Zn5HgSSe5 (space group R3); DFT (r2SCAN); conventional cell volume (hexagonal axes, Z = 3) 834.6 Å³